DFT results

monoclinic Pt2Ni2GeSi3 (Pm, No. 6) / MS2 / unit cell volume (8 atoms): 109.7 Å³ / volume per atom: 13.71 Å³
triclinic CuS2O7 (P-1, No. 2) / CHGNet 0.3.0 (machine-learned potential) / unit cell volume: 287.0 Å³ / number of formula units Z: 2